Calculated properties

When Sc₂PtZn₂ (space group Cmmm) is calculated with r2SCAN, the ε_1 at 633 nm is -4.8 and the imaginary part of the relative permittivity at 633 nm is 12.